DFT results

Calculations on Pb8Zr7TiO24 in Pm-3m with r2SCANh yield an enthalpy of formation of -2.6 eV atom⁻¹.